First-principles data

When wurtzite BeTe (P63mc) (+1.5% biaxial strain in the (11-20) plane) is calculated with PET-OMat-S (machine-learned potential), the κ_l,avg (300 K) is 52.21 W/mK, the κ_lat ⊥ c at 300 K is 53.13 W/mK, the c-axis κ_lat at 300 K is 50.38 W/mK and the direction-averaged lattice contribution to the thermal conductivity at 300 K with every element isotopically pure is 93.94 W/mK.

When TeSeO6 (#155) (superlattice with a 2 + 2 repeat) is calculated with PET-MAD-S 1.6 (machine-learned potential), the κ_l,avg (300 K) is 33.24 W/mK, the κ_lat ⊥ c at 300 K is 26.40 W/mK, the c-axis κ_lat at 300 K is 46.92 W/mK and the direction-averaged lattice contribution to the thermal conductivity at 300 K with every element isotopically pure is 34.26 W/mK.